| compound | space group | functional | minimum optical phonon frequency ω_min at the Γ point (imaginary modes negative) [1/cm] |
|---|---|---|---|
| HfSn2Te6 | P-3m1 | r2SCAN+D3(BJ) | 14.42 |
| In4BAs5 | R3m | GGA-PBEsol | 30.83 |